Simulation summary

orthorhombic Sc4TiSe3 in No. 65; r²SCAN (remark: not the ground state); density 4.535 g/cm³; mean distance to the nearest neighbour 2.738 Å; lattice constant a 8.327 Å; lattice constant b 11.09 Å; lattice constant c 3.684 Å; mean distance from the Ti site to its 6 nearest neighbours 2.817 Å
amorphous Sn5Ge50Sb10Te35 (at.%); r2SCAN+rVV10 (remark: a learned potential made the glass; its conductivities tend to be high); Cahill-Pohl minimum thermal conductivity at 300 K 0.35 W/(m K); Cahill-Pohl minimum thermal conductivity at high temperature 0.36 W/(m K); longitudinal speed of sound 2.92 km/s; transverse speed of sound 1.63 km/s
rhombohedral MgCdBr4 in No. 166; r2SCAN+rVV10; calculated least direct gap 3.90 eV
monoclinic Li4NiTiO6 in No. 5; HSE06; calculated least direct gap 3.42 eV; calculated band gap with spin-orbit coupling 3.10 eV
orthorhombic Rh2CuB in No. 63; r²SCAN; superconducting temperature at other mu star (0.10) 0.00 K; superconducting temperature at other mu star (0.16) 0.00 K
Zr5Mn in C2/m; r²SCAN; states at the Fermi level 1.32 per eV per atom
orthorhombic TbMoB4 in No. 55; r²SCAN; elastic constant (C11) 495 GPa; elastic constant (C12) 81.2 GPa; elastic constant (C13) 103 GPa; elastic constant (C22) 490 GPa; elastic constant (C23) 112 GPa; elastic constant (C33) 424 GPa
LaS2 in Pnma, La vacancy; r2SCAN with HSE06 band edges (remark: further charges may be stable); unpaired electrons (charge -2) 1; unpaired electrons (charge -3) 0.00
monoclinic CeAsO3 in No. 11; r2SCAN+U; energy above hull 21 meV/atom; density 6.30 g/cm³
K3BaCu7S6 in C2/m, electrons; r2SCAN + SOC (remark: The undoped crystal's own electrons and holes change the coefficient by 10 μV/K or more up to 10¹⁹ per cm³ at 600 K and up to 10²⁰ at 900 K, and the second set's often at heavier doping and lower temperature too. Those values hang on the gap, and on giving electrons and holes the same relaxation time. r2SCAN usually makes a gap too narrow. HSE06 gives these bands a gap of 1.12 eV); highest power factor over relaxation time (300 K) 6.8 ×10¹⁰ W/(m K² s); highest power factor over relaxation time (600 K) 13 ×10¹⁰ W/(m K² s); highest power factor over relaxation time (900 K) 17 ×10¹⁰ W/(m K² s)
monoclinic TiPd8Cu2 in No. 12; r²SCAN; states at the Fermi level 0.48 per eV per atom
monoclinic Ba2Zr3O8 in No. 12; r²SCAN; elastic constant (C11) 141 GPa; elastic constant (C12) 57.8 GPa; elastic constant (C13) 78.8 GPa; elastic constant (C22) 206 GPa; elastic constant (C23) 99.2 GPa; elastic constant (C33) 186 GPa
CoFeF4 in P21/c, at 300 K; r2SCAN+U; lattice thermal conductivity 8.6 W/(m K); isotopically pure lattice thermal conductivity 8.6 W/(m K); lattice thermal conductivity in 100 nm grains 6.7 W/(m K); lattice thermal diffusivity 2.9 mm²/s; isochoric heat capacity 2.98 MJ/(m³ K); heat capacity weighted anharmonic linewidth percent of frequency 2.5
RbLiPuO3 in P21/m; r2SCAN+U; energy of formation -2.7 eV/atom
monoclinic Hf3Ni2Pd2As4 in No. 6; r²SCAN; mean Bader basin volume (Hf) 13.6 Å³; mean Bader basin volume (Ni) 13.1 Å³; mean Bader basin volume (Pd) 18.6 Å³; mean Bader basin volume (As) 20.7 Å³
3C-SiC in F-43m; GW (G0W0 from PBE); calculated band gap 2.2 eV; vs observed: band gap = 2.42 eV (3C, indirect, cryogenic temperature)